| formula | symmetry | case | method | result |
|---|---|---|---|---|
| C13H15NO5 | No. 2 | - | r2SCAN+rVV10 | number of 2p electrons per nitrogen atom in filled states 2.7; occupied N 2p band center relative to the valence band maximum -6.68 eV |
| YAlN2 | No. 33 | - | hybrid DFT (HSE06) | lattice parameter a 5.959 Å; unit-cell edge length b 6.992 Å; c-axis length 5.237 Å; volumetric mass density 4.380 g/cc; mean nearest-neighbour (NN) spacing 1.973 Å; shortest interatomic contact 1.876 Å |
| Zr2NbSn | No. 123 | - | DFT (r2SCAN) | electric field gradient V_zz at Zr -5.80 ×10²¹ V/m²; asymmetry parameter η of the Zr EFG tensor 0.33; magnitude of C_Q(Zr) 24.7 MHz; highest Zr NQR frequency 7.26 MHz; electric field gradient V_zz at Nb -3.00 ×10²¹ V/m²; asymmetry parameter η of the Nb EFG tensor 0.00 |
| FePtSe | No. 164 | at the lattice parameters of FeNiSe | rev-vdW-DF2 | calculated E_gap 0.00 eV |
| Zr4Ga2S | No. 12 | - | DFT (r2SCAN) | photon-energy span of the hyperbolic band 0.00 eV; C* value in CIELAB colour space 3; color coordinate L* 76; CIELAB red–green component 1; b* component in CIE L*a*b* color space 3; minimum plasma energy over polarizations 3.09 eV |
| Sc2VO4(AsO4) | No. 119 | neutral missing O atom (Va_O), O-rich chemical potentials, position 8i, (x, y, z) = (0.31, 0, 0.07) | DFT (r2SCAN) | energy of formation 2.67 eV |
| LiMnIn4Se8 | No. 160 | - | r2SCAN+rVV10 | number of 3d electrons per manganese atom in filled states 5.3; barycentre of the filled part of the Mn 3d band referenced to the Fermi energy -3.45 eV; number of 5s electrons per indium atom in filled states 1.0; barycentre of the filled part of the In 5s band referenced to the Fermi energy -6.34 eV; number of 5p electrons per indium atom in filled states 1.6; number of 4p electrons per selenium atom in filled states 4.6 |
| LuFe6Sn6 | No. 191 | - | DFT (r2SCAN) | intraband plasma frequency 2.47 eV; √⟨v_F²⟩ 3.10 ×10⁵ m/s; resistivity–mean free path product (ρλ) 26.9 ×10⁻¹⁶ Ω m²; minimum plasma frequency 2.30 eV; ħω_p (max) 2.77 eV; ρ_0λ along the best axis 25.1 ×10⁻¹⁶ Ω m² |
| Ba4AsP2 | No. 122 | - | r2SCAN+rVV10 | mean Bader basin volume V_Bader of Ba 28.4 Å^3; mean Bader basin volume V_Bader of As 41.5 Å^3; mean Bader basin volume V_Bader of P 39.6 Å^3 |
| Sr2GdIrO6 | C2/m | - | hybrid DFT (HSE06) | calculated direct gap E_g^dir 0.96 eV |
| Y2ZrPt2 | No. 127 | - | DFT (r2SCAN) | elastic modulus c11 154 GPa; elastic modulus c12 106 GPa; elastic modulus c13 89.5 GPa; elastic modulus c33 132 GPa; elastic modulus c44 38.5 GPa; elastic modulus c66 34.0 GPa |
| K2TlUS4 | P2/m | - | r2SCAN+rVV10 | E_hull 26 meV atom⁻¹; E_coh 4.20 eV per atom; volumetric mass density 4.82 g/cc; DFT+SOC formation energy -1.380 eV per atom |